First-principles data

r2SCAN run on Y₂ZrInC (P4/mmm, No. 123) finished: interband ε2 at 3 eV = 14, interband ε2 at 5 eV = 7.0
r2SCAN run on BaInAl (Pnma, No. 62) finished: C11 = 78.7 GPa, C12 = 18.2 GPa, C13 = 28.5 GPa, C22 = 73.0 GPa, C23 = 19.0 GPa, C33 = 49.9 GPa
r2SCAN+rVV10 run on Ca₂La₃Bi₃ (P6₃/mcm, No. 193) finished: number of electrons in occupied 6p states per Bi atom = 4.0, centre of gravity of the occupied Bi 6p states with respect to the Fermi energy = -2.77 eV
r2SCAN run on URu₂Si₂ (I4/mmm, No. 139) finished: magnetic moment at the U site = 2.26 μ_B, magnetic moment at the Ru site = -0.12 μ_B; vs expt.: ordered moment = 0.03 μB (for U, low temperature ordered moment)
r2SCAN run on ZrMnRuRh (F4̄3m, No. 216) finished: formation energy from the elements = -0.6 eV per atom
r2SCAN run on Y₆NiRu (Pmc2₁, No. 26) finished: theoretical bandgap energy = 0.0 eV
LDA run on Na₃AuS₂ (R32, No. 155) finished: theoretical bandgap energy = 1.8 eV
r2SCAN run on Ca3Y5S8 (R-3m) finished: K0 = 84 GPa
r2SCAN+rVV10 with HSE06 band edges run on Na₃OCl(100) (Pm3̄m)/AlInP₂(100) (P4̄m2) [zincblende (110)] heterostructure, fit 2 finished: valence band offset (Na₃OCl relative to AlInP₂) = -1.01 eV, conduction band offset (Na₃OCl relative to AlInP₂) = 0.468 eV
r2SCAN+rVV10 run on CsYP2Se5S2 (C2) finished: nearest-neighbour bond length d(P–S) = 2.02 Å, nearest-neighbour bond length d(P–Se) = 2.18 Å, nearest-neighbour bond length d(Y–S) = 2.75 Å, nearest-neighbour bond length d(Cs–Se) = 3.74 Å
r2SCAN+rVV10 run on Ag₆RuCl₁₂ (R3̄, No. 148) finished: average Ag Bader charge = 0.72 e, average Ru Bader charge = 1.40 e, average Cl Bader charge = -0.47 e
r2SCAN+U run on Mg₂MnO₄ (Cmmm, No. 65) finished: energy above the hull (EAH) = 9 meV per atom, D_calc = 3.86 g/cm³; vs expt.: Mg2MnO4 (Fd-3m): density = 3630 kg/m³
r2SCAN+rVV10 with HSE06 band edges run on BaAgSb(101̄0) (P6₃/mmc) with a Bi(011̄2) (R3̄m) overlayer (remark: this method failed a lab check: a barrier's change between two metals on one substrate) finished: n-type barrier height = 0.58 eV, p-type barrier height = -0.23 eV
r2SCAN+rVV10 run on AuSn(101̄1) (P6₃/mmc) deposited on WSi₂(001) (I4/mmm) finished: W_sep = 2.15 J m⁻², shortest interatomic distance across the interface = 2.51 Å, contact potential difference Φ(AuSn) − Φ(WSi₂) = 0.02 eV
r2SCAN+rVV10 with HSE06 band edges run on R-3c Al2O3(11-23) on Fm-3m RbI(100) finished: valence band offset (Al₂O₃ relative to RbI) = -1.08 eV, conduction band offset (Al₂O₃ relative to RbI) = 2.51 eV
HSE06 run on Mg₂ZnP₂ (P3m1, No. 156) finished: theoretical minimum direct band gap = 2.21 eV, theoretical E_gap with SO coupling = 1.64 eV
r2SCAN with HSE06 band edges run on BaSr₃F₈ (Pm3̄m, No. 221), point defect Y_Sr, growth conditions most conducive to defect formation (remark: further charges may be stable) finished: formation energy E_f of the defect with charge +1 for a Fermi level at the top of the valence band = -6.94 eV
r2SCAN+U run on BaCoOsO₆ (P312, No. 149), 600 K finished: phonon frequency at 50% of cumulative κ_lat (grain size 100 nm) = 62 cm^-1, phonon frequency at 90% of cumulative κ_lat (grain size 100 nm) = 229 cm^-1
r2SCAN run on LaNb₃Ga₂B₆ (C2/m, No. 12), spin polarisation off finished: D_calc = 6.42 g/cm³, crystal binding energy relative to isolated atoms = 5.99 eV per atom, DOS(EF) = 0.328 per eV per atom
HSE06 run on Ag₂SnGeBr₆ (R3, No. 146) finished: theoretical Eg (direct) = 3.664 eV
r2SCAN run on PtCu4Zn5 (P4/mmm) finished: real relative permittivity (n² − k²) at 633 nm = -17, imaginary dielectric function ε2(633 nm) = 6.4
r2SCAN with spin–orbit coupling run on Li₈SnO₆ (R3̄, No. 148), electrons finished: thermoelectric power (TEP) at 900 K with doping of 1e+18 per cubic centimetre = -578 μV/K, thermoelectric power (TEP) at 900 K with doping of 1e+19 per cubic centimetre = -381 μV/K, thermoelectric power (TEP) at 900 K with doping of 1e+20 per cubic centimetre = -193 μV/K, thermoelectric power (TEP) at 900 K with doping of 1e+21 per cubic centimetre = -60 μV/K
rVV10 run on NbWTe4 (Cm) finished: lowest zone-center optical phonon frequency (negative if imaginary) = 76.93 cm^-1
LDA run on N₂Se₃O (Cc, No. 9) (remark: doubtful) finished: me* = 2.79 m_e
PBEsol run on MgAl₂P₂ (P6₃/mmc, No. 194) finished: elastic stiffness coefficient c44 = 34.80 GPa, ν (Hill average) = 0.249, polycrystalline longitudinal elastic wave velocity vl = 7.486 km/s, polycrystalline transverse sound velocity = 4.330 km/s, ΘD (elastic) = 533.8 K
r2SCAN+rVV10 run on K₃Br₂F (Pnma, No. 62) finished: energy above the hull (EAH) = 46 meV per atom, crystal binding energy relative to isolated atoms = 3.36 eV per atom, D_calc = 2.72 g/cm³
SCAN+rVV10 run on SiPd₂ (I4/mmm, No. 139) finished: electronic DOS in a window of about ±0.2 eV centered on the Fermi energy = 0.326 states/eV per atom
r2SCAN run on ScRuIrAl (F4̄3m, No. 216) finished: bare Drude plasma energy = 5.41 eV, first (lowest) plasmon energy = 18.92 eV, fraction of incident sunlight absorbed by an opaque specimen = 46 %, visible transmittance T_vis at a film thickness of 10 nm = 28 %, absorptive part ε2 of the interband dielectric function averaged from 800 to 2500 nm = 20
r2SCAN run on YMg₆Zn₆ (Immm, No. 71) finished: C11 = 119 GPa, C12 = 38.9 GPa, C13 = 27.8 GPa, C22 = 131 GPa, C23 = 16.7 GPa, C33 = 140 GPa
r2SCAN+rVV10 shifted to the HSE06 gap run on RbLiLa₂Se₄ (Cmcm, No. 63) finished: theoretical E_onset − Eg = 0.45 eV, direct absorption onset at α = 10 μm⁻¹ = 3.15 eV, absorption coefficient at 589 nm from direct transitions = 0.00 per μm, ideal PCE at 0.5 μm absorber thickness (direct transitions only) = 5.9 %
r2SCAN run on AgAuO₂ (C2/m, No. 12) finished: D_calc = 9.63 g/cm³, E_hull (compound itself excluded from the hull) = 44 meV per atom, crystal binding energy relative to isolated atoms = 3.17 eV per atom
r2SCAN+rVV10 run on Sr₂YPaP₄ (P2/m, No. 10) finished: Vzz(Y) = 1.77 ×10²¹ V/m², ηQ(Y) = 0.63